When SmNiGa4 (No. 63) is calculated with r²SCAN, the n(Ga 4p) per atom summed over filled states is 2.1 and the normalized first moment of the occupied Ga 4p projected density of states about E_F is -3.62 eV. We ran r²SCAN on Sr3PdZn2 (No. 62) and found that its n(Pd 4d) per atom summed over filled states is 9.7, its normalized first moment of the occupied Pd 4d projected density of states about E_F is -3.04 eV, its n(Zn 3d) per atom summed over filled states is 10 and its normalized first moment of the occupied Zn 3d projected density of states about E_F is -7.37 eV.